GGA-PBEsol predicts that Pb2STe3Zn2 [No. 160] has an electron band mass of 0.39 m0.
GGA-PBEsol gives CdN2Zr [No. 166] a lowest ω_opt(Γ) (< 0 if imaginary) of 72.65 cm-1.
r²SCAN predicts that LaNi2 [No. 12] has a density of states at the Fermi level of 0.80 per eV per atom.
r²SCAN predicts that GdP5(010) surface [No. 11] (top layer GdP, then P, from the bulk band edges) has a surface ionization potential (IP) of 4.3 eV.
r²SCAN gives CdPb3S3Se [R3m] a directionally averaged hole effective mass (harmonic mean) of 0.733 m0.
r²SCAN gives Cu6MnS8Ta [No. 216] a formation energy of -0.6 eV per atom.
r²SCAN predicts that F4KPu [No. 123] has a magnitude of the spin contribution to the plutonium magnetic moment in the presence of SOC of 4.33 μ_B.
HSE06 + spin-orbit coupling gives valence-band holes in Ba2O6PtZr [No. 225] a Seebeck coefficient at 900 K and a carrier concentration of 1e+18 cm⁻³ of 811 μV K⁻¹, a Seebeck coefficient at 900 K and a carrier concentration of 1e+19 cm⁻³ of 613 μV K⁻¹, a Seebeck coefficient at 900 K and a carrier concentration of 1e+20 cm⁻³ of 414 μV K⁻¹ and a Seebeck coefficient at 900 K and a carrier concentration of 1e+21 cm⁻³ of 217 μV K⁻¹.
r²SCAN predicts that normal spinel Mg2O4Sn has a K_0 of 158 GPa.
r²SCAN gives AgCuPd2Sc4 [No. 166] a Fermi-level DOS projected onto Sc 3d orbitals (per eV per Sc atom) of 0.81, a Fermi-level DOS projected onto Pd 4d orbitals (per eV per Pd atom) of 0.19, a Fermi-level DOS projected onto Cu 3d orbitals (per eV per Cu atom) of 0.11 and a Fermi-level DOS projected onto Ag 4d orbitals (per eV per Ag atom) of 0.082.
r²SCAN predicts that Au2BaGe2Y [No. 164] (remark: metallic, and in good metals electrons carry most of the heat) has a Pugh ratio (K/G) of 2.15, a speed of sound (longitudinal) of 3.60 km s⁻¹, a shear-wave speed c_s of 1.93 km s⁻¹, a mean sound speed of 2.16 km s⁻¹, a Debye characteristic temperature of 221 K and a κ_L,min of 0.49 W/mK.
r²SCAN predicts that Al2As2GaInSb2 [No. 16] ((2,2) superlattice) has an average distance between As and its 6 nearest neighbours of 2.833 angstrom.
r2SCAN+rVV10 predicts that a-In0.38Zn0.34Hf0.28O1.47 (remark: a learned potential made the glass) has an electronic contribution to the dielectric constant of 4.30 and an ε(0) of 17.8.
r2SCAN+rVV10 with HSE06 band edges predicts that R-3c Ba3W2O9(01-12) on I41/amd TiO2(101) has an E_v(film) - E_v(substrate) of 0.37 eV and an E_c(film) - E_c(substrate) of 1.70 eV.
r2SCAN+U predicts that O24TiV15 [No. 1] has a C45 of -1.2 GPa, a C46 of -2.9 GPa and a C56 of -10.8 GPa.
GGA-PBEsol gives RuPt2Zn [P4/mmm] a lowest ω_opt(Γ) (< 0 if imaginary) of 98.76 cm-1, a basal-plane ρ_e-ph at 300 K of 16.79 μΩ·cm, a phonon contribution to the c-axis resistivity at 300 K of 15.39 μΩ·cm, an electron-phonon coupling constant λ of 0.436 and an electron MFP at 300 K of 4.928 nm.
r2SCAN+rVV10 gives RuTe2Y6 [No. 189] (remark: metallic, and in good metals electrons carry most of the heat) a Pugh ratio (K/G) of 2.29, a speed of sound (longitudinal) of 4.06 km s⁻¹, a shear-wave speed c_s of 2.14 km s⁻¹, a mean sound speed of 2.39 km s⁻¹, a Debye characteristic temperature of 238 K and a κ_L,min of 0.52 W/mK.
r²SCAN predicts that Ca2Pd2Sr [No. 127] has a plasma energy of 2.36 eV, a root-mean-square Fermi velocity of 4.58 ×10⁵ m/s, a ρ_0 × λ of 42.2 ×10⁻¹⁶ Ω m², a smallest intraband plasma frequency of 2.06 eV, a maximum Drude plasma frequency of 2.87 eV and a product of resistivity and electron mean free path along the most favourable axis of 29.4 ×10⁻¹⁶ Ω m².
r²SCAN predicts that BeEuGd2O5 [No. 14] has a C44 of 64.0 GPa, a C55 of 85.8 GPa, a C66 of 95.1 GPa, a C15 of 2.7 GPa, a C25 of 5.4 GPa and a C35 of 7.7 GPa.
r²SCAN gives HfO6Ti2 [No. 13] a cell volume per atom of 11 Å³ per atom.
r²SCAN predicts that RuSbTe [No. 4] has a mean Bader charge on ruthenium atoms of -0.26 e, a mean Bader charge on antimony atoms of 0.32 e and a mean Bader charge on tellurium atoms of -0.06 e.
GGA-PBEsol predicts that As4GeMg2Si [No. 121] has a lowest ω_opt(Γ) (< 0 if imaginary) of 63.50 cm-1.
r2SCAN shifted to the HSE06 gap gives BiCaIn2O6 [No. 146] a static refractive index n(0) of 2.35, a high-frequency dielectric constant ε_∞ of 5.51, a real part of the complex refractive index at 589 nm of 2.28, a birefringence Δn at long wavelengths of 0.057, an optical birefringence at 589 nm of 0.444 and a lowest photon energy with direct absorption coefficient α_dir ≥ 1 μm⁻¹ of 1.22 eV.
r²SCAN predicts that AlLa2Pd4Si3 [No. 115] has a Fermi-level DOS projected onto La 5d orbitals (per eV per La atom) of 0.83, a Fermi-level DOS projected onto La 4f orbitals (per eV per La atom) of 0.074, a Fermi-level DOS projected onto Pd 4d orbitals (per eV per Pd atom) of 0.28, a Fermi-level DOS projected onto Al 3p orbitals (per eV per Al atom) of 0.58 and a Fermi-level DOS projected onto Si 3p orbitals (per eV per Si atom) of 0.52.
r²SCAN gives Ca3Zr2SnN6 [C2/m] a K_0 of 167 GPa.
HSE predicts that the 2p3/2 core orbital of sulfur in zinc-blende BeS [No. 216] has an E_B measured from E_VBM of 160.42 eV.
r²SCAN gives the (100) surface of CaBiO2I [I4mm] (4.0 Å film) a surface energy per unit area of 0.5 J m-2.
r²SCAN gives TbCl2F [C2/c] (at 300 K) an a-axis phonon thermal conductivity κ_ph of 2.5 W/mK, a b-axis lattice thermal conductivity of 1.9 W/mK and a κ_L,c of 2.9 W/mK.
r²SCAN gives AgLiO6Pa2 [No. 146] an in-plane electron effective mass m*_ab of 3.2 m0 and an electron effective mass along c of 2.4 m0.
vdW-DF3-opt2 gives CaCsInS3 [No. 62] a magnetic moment per atom of 0.0 Bohr magnetons per atom.
r²SCAN predicts that ordered Sn0.25Ge0.75 [No. 115] has a mean coefficient of linear thermal expansion at 100 K of 3.4 10⁻⁶/K, a mean coefficient of linear thermal expansion at 200 K of 6.0 10⁻⁶/K, a mean coefficient of linear thermal expansion at 300 K of 6.8 10⁻⁶/K, a mean coefficient of linear thermal expansion at 400 K of 7.1 10⁻⁶/K, a mean coefficient of linear thermal expansion at 500 K of 7.3 10⁻⁶/K and a mean coefficient of linear thermal expansion at 700 K of 7.4 10⁻⁶/K.
r2SCAN+rVV10 predicts that Rb3LiMgCl6 [R-3c] has a calculated density of 2.83 g/cm3, a formation energy with respect to competing phases of 5 meV/atom and a cohesive energy (E_coh) of 3.52 eV per atom.